Compound & Space group & Case & Theory & Result \\
\hline
Ti$_3$SnC$_2$Se$_2$ & P3m1 & - & r²SCAN & unit cell dimension a 3.318 Å; c-axis lattice parameter 13.12 Å; crystal density 5.899 g/cm3; ⟨d$_{NN}$⟩ 2.317 Å; minimum first-shell distance around Sn 2.508 Å; longest Sn–X distance (X = first-shell neighbor) 2.508 Å \\
Bi$_3$Ba$_2$ & Immm & (011) surface & r²SCAN & r2SCAN molecular adsorption energy of N$_2$ -0.19 eV \\
Mn$_2$Ba$_2$As$_2$O & C2/m & - & r²SCAN & shortest Mn–O bond length 2.02 Å; shortest Mn–As bond length 2.56 Å; shortest Ba–O bond length 2.89 Å \\
Hf$_3$SrBaO$_8$ & Cm & - & r²SCAN & ΔE$_f$ -3.60 eV per atom \\